First-principles data

With DFT (PBEsol), we obtain for Cu<sub>5</sub>In in No. 10 (remark: doubtful: it relaxed to a cell whose proportions differ from the given one's by over 8%) a unit cell volume (6 atoms) of 77.13 Å³.